Computed values

| compound | space group | method | optical dielectric constant (real part, 633 nm) | imaginary part of the relative permittivity at 633 nm |
|---|---|---|---|---|
| CaRhAs | I4/mmm, #139 | r2SCAN | 2.1 | 11 |
| TiNb6Rh | Cmmm, #65 | r2SCAN | -11 | 28 |
| Ag7Au2 | P-31m | r2SCAN | -17 | 1.8 |
| Cu3Pd3Se8 | R-3m, #166 | r2SCAN | -1.7 | 20 |
| Sr3Pd4As4 | Pmmm, #47 | r2SCAN | 1.6 | 10 |